DFT results

Zn7Ir5Sr (space group Imm2) by r2SCAN → E above hull 45 meV/atom, cohesive energy of the solid 3.95 eV atom⁻¹, Fermi-level density of states 0.46 per eV per atom, unrenormalised electronic heat capacity coefficient 14.2 mJ/(mol K²), calculated density 12.08 g/cc, ΔH_f (incl. SOC) -0.277 eV atom⁻¹
Sr2Au3GaAl4 (space group P-4m2) by r2SCAN → E above hull 7 meV/atom, cohesive energy of the solid 3.75 eV atom⁻¹, Fermi-level density of states 0.42 per eV per atom, unrenormalised electronic heat capacity coefficient 10.0 mJ/(mol K²), calculated density 7.41 g/cc, ΔH_f (incl. SOC) -0.662 eV atom⁻¹
MgAu2In (space group Pmmn) by r2SCAN → E above hull 39 meV/atom, cohesive energy of the solid 3.15 eV atom⁻¹, Fermi-level density of states 0.27 per eV per atom, unrenormalised electronic heat capacity coefficient 2.56 mJ/(mol K²), calculated density 11.89 g/cc, ΔH_f (incl. SOC) -0.416 eV atom⁻¹
Ga2Hg2Br7 (space group Cm) by r²SCAN+rVV10 → E above hull 87 meV/atom, cohesive energy of the solid 2.31 eV atom⁻¹, Fermi-level density of states 0.31 per eV per atom, unrenormalised electronic heat capacity coefficient 8.0 mJ/(mol K²), calculated density 5.21 g/cc, ΔH_f (incl. SOC) -0.668 eV atom⁻¹
Ni2Ta (space group Immm) by PBEsol → entropy at 298.15 K 98.64 J/(mol K)
FrCm2F8 (space group C2/m) by r2SCAN → E above hull 0.0 meV/atom, Fermi-level density of states 0.62 per eV per atom, unrenormalised electronic heat capacity coefficient 1.74 ×10⁻⁴ k_B/K per atom, calculated density 7.97 g/cc, total magnetization 13 μB per formula unit, ΔH_f (incl. SOC) -3.740 eV atom⁻¹
Sn3AlZn4Ba2 (space group P-4m2) by r2SCAN → E above hull 13 meV/atom, cohesive energy of the solid 2.76 eV atom⁻¹, Fermi-level density of states 0.27 per eV per atom, unrenormalised electronic heat capacity coefficient 6.3 mJ/(mol K²), calculated density 6.19 g/cc, ΔH_f (incl. SOC) -0.427 eV atom⁻¹
Ga2PdMg8 (space group C2/m) by r2SCAN → E above hull 23 meV/atom, cohesive energy of the solid 2.36 eV atom⁻¹, Fermi-level density of states 0.29 per eV per atom, unrenormalised electronic heat capacity coefficient 7.6 mJ/(mol K²), calculated density 3.37 g/cc
LiAgCu4Ga2S8 (space group Amm2), -1% biaxial strain in the (010) plane by PBEsol+DMFT → Sommerfeld parameter γ 26.29 mJ/(mol K²)
Fe4TmSi2 (space group Pnnm) by r2SCAN → E above hull 12 meV/atom, Fermi-level density of states 0.41 per eV per atom, unrenormalised electronic heat capacity coefficient 6.79 mJ/(mol K²), calculated density 7.64 g/cc, M_tot (excl. 4f) 9.02 μB per formula unit
Li2Ni3Cu3 (space group R-3m), superlattice, 1/1 stacking by PBEsol+DMFT → Sommerfeld parameter γ 17.344 mJ/(mol K²)
silver diphosphide (AgP2) (space group P2_1/c) by r2SCAN → heat capacity at 50 K and constant volume 21.0 J/(mol K), heat capacity at 100 K and constant volume 38.1 J/(mol K), heat capacity at 200 K and constant volume 57.6 J/(mol K), heat capacity at 298 K and constant volume 65.7 J/(mol K), heat capacity at 600 K and constant volume 72.3 J/(mol K), heat capacity at 1000 K and constant volume 73.8 J/(mol K) [expt.: heat capacity 72.6 J/(mol K) (298.15 K)]
HfTi4Zn (space group P4/mmm) by r2SCAN → E above hull 67 meV/atom, cohesive energy of the solid 4.46 eV atom⁻¹, Fermi-level density of states 1.19 per eV per atom, unrenormalised electronic heat capacity coefficient 16.80 mJ/(mol K²), calculated density 6.86 g/cc, ΔH_f (incl. SOC) -0.035 eV atom⁻¹
Al2Ir3Sc (space group P4/mmm) by r2SCAN → E above hull 33 meV/atom, cohesive energy of the solid 6.47 eV atom⁻¹, Fermi-level density of states 0.30 per eV per atom, unrenormalised electronic heat capacity coefficient 4.20 mJ/(mol K²), calculated density 12.95 g/cc, ΔH_f (incl. SOC) -1.020 eV atom⁻¹
GaFe3N (space group Cmcm), biaxially strained by +0.5% in the (001) plane by PBEsol+DMFT → Sommerfeld parameter γ 100.75 mJ/(mol K²)
Nb2NiBi (space group P21/m), -0.5% biaxial strain in the (010) plane by PBEsol+DMFT → Sommerfeld parameter γ 9.860 mJ/(mol K²)
Zr4GaC2As (space group P-6m2) by r2SCAN → E above hull 51 meV/atom, cohesive energy of the solid 6.43 eV atom⁻¹, Fermi-level density of states 0.42 per eV per atom, unrenormalised electronic heat capacity coefficient 8.00 mJ/(mol K²), calculated density 6.61 g/cc
AgPtLa (space group Pmma) by r2SCAN → E above hull 67 meV/atom, cohesive energy of the solid 4.94 eV atom⁻¹, Fermi-level density of states 0.61 per eV per atom, unrenormalised electronic heat capacity coefficient 4.29 mJ/(mol K²), calculated density 10.17 g/cc, ΔH_f (incl. SOC) -0.758 eV atom⁻¹
Y8C3O (space group R-3m) by r²SCAN+rVV10 → E above hull 29 meV/atom, cohesive energy of the solid 5.91 eV atom⁻¹, Fermi-level density of states 0.57 per eV per atom, unrenormalised electronic heat capacity coefficient 16.1 mJ/(mol K²), calculated density 4.80 g/cc
Bi2OSe2 (space group P4/nmm) by r²SCAN+rVV10 → heat capacity at 50 K and constant volume 56.0 J/(mol K), heat capacity at 100 K and constant volume 88.0 J/(mol K), heat capacity at 200 K and constant volume 110.5 J/(mol K), heat capacity at 298 K and constant volume 117.5 J/(mol K), heat capacity at 600 K and constant volume 123.0 J/(mol K), heat capacity at 1000 K and constant volume 124.0 J/(mol K)
Al2CuNaTe4 (space group I-42m), element: Cu by r²SCAN+rVV10, harmonic → high-to-low edge ratio of the lowest-lying vibrational band gap at the r2SCAN level (1 if no gap opens) 1.11, DFT-r2SCAN zero point energy 29.1 meV/atom, vibrational contribution to the entropy at 298 K using the r²SCAN functional 308.8 J/(mol K), average vibrational frequency of Cu (r2SCAN) 114 cm^-1, ⟨F⟩_Cu (r²SCAN) 57 N/m, RMS displacement of Cu along one axis at 0 K (r2SCAN) 0.0558 Å
TiLu2O5 (space group Pnma) by r2SCAN → entropy of lattice vibrations at 50 K 11.2 J/(mol K), entropy of lattice vibrations at 100 K 40.8 J/(mol K), entropy of lattice vibrations at 200 K 105.6 J/(mol K), entropy of lattice vibrations at 298 K 160.8 J/(mol K), entropy of lattice vibrations at 600 K 280.8 J/(mol K), entropy of lattice vibrations at 1000 K 377.6 J/(mol K)
Ni4Zn3Ga (space group Pmma) by r2SCAN → E above hull 6 meV/atom, cohesive energy of the solid 3.53 eV atom⁻¹, Fermi-level density of states 0.34 per eV per atom, unrenormalised electronic heat capacity coefficient 6.48 mJ/(mol K²), calculated density 8.92 g/cc
Mo49Si29Al22 glass by r2SCAN (remark: a learned potential made the glass) → DOS(E_F) 0.52 per eV per atom, bare linear-in-T coefficient of the electronic specific heat 1.4 ×10⁻⁴ k_B/K per atom